Simulation summary

According to r2SCAN+rVV10, CsInSn3Se2S6 (P-3m1) has a unit-cell volume of 406.8 Å³ and a number of atoms in the cell of 13. At the MS1 level, tungsten digermanide (WGe2) (P6222, No. 180) shows a unit-cell volume of 134.4 Å³, a number of atoms in the cell of 9 and a volume per atom of 14.93 Å³.